Computed values

- Cs3RbNa2Bi2 (P3m1): r2SCAN+rVV10 mean atomic volume 45.6 Å^3/atom
- η-AuSn4 (Ccce), -0.8% biaxial strain in the (001) plane: r²SCAN minimum optical phonon frequency ω_min at the Γ point (imaginary modes negative) 31.90 cm-1
- C24H32CuN8O4S2 (P-1): HSE06 maximum absolute local magnetic moment on Cu (atomic-sphere integration) 0.75 μB
- InAs (110) covered by MgB7 (011): r2SCAN+rVV10 with HSE06 band edges hole barrier from the film into the substrate 0.0211 eV, electron barrier from the substrate into the film 1.88 eV
- KPdH (Cmcm): vdW-DF2 electron band mass 0.47 m₀
- BC8 silicon, -1.5% uniaxial strain along [001]: modified Tersoff (force field) minimum optical phonon frequency ω_min at the Γ point (imaginary modes negative) 106.5 cm-1
- NdPdCd2 (Cmcm): r²SCAN unscreened free-carrier plasma energy ħω_p 3.52 eV, minimum Drude plasma frequency over polarization directions 2.49 eV, lowest plasmon excitation energy 11.52 eV, percentage of solar radiation absorbed by an opaque slab 41 %, light transmittance τ_v of a 10 nm layer 21 %, hyperbolic bandwidth 0.00 eV
- baddeleyite-type NbON (P21/c), N on O's site: r2SCAN with HSE06 band edges (remark: further charges may be stable) number of singly occupied orbitals in the 0 charge state 1, number of singly occupied orbitals in the -1 charge state 0.00